Simulation summary

## Ba6Pt2CuBr3 (C2/m, monoclinic)
r²SCAN+rVV10 results
nearest-neighbour bond length d(Ba–Pt): 3.11 Å
nearest-neighbour bond length d(Ba–Cu): 3.20 Å
nearest-neighbour bond length d(Ba–Br): 3.43 Å

## Hf2IrRhAs2 (P-4m2, tetragonal)
HSE06 results
calculated Eg: 0.7 eV

## Mg4RhPtGe2 (P-6m2)
r2SCAN results
mean atomic volume: 17 Å3/atom

## Sn2Si3C4Ge (P3m1, trigonal), +0.5% strain applied along the [11-20] axis
HSE06 results
D(E) averaged from about 0.2 eV below to about 0.2 eV above EF: 0.080 states/eV per atom
strain-induced change in total energy: 0.300 meV per atom
stress along the uniaxial loading direction (positive for tension): 1.070 GPa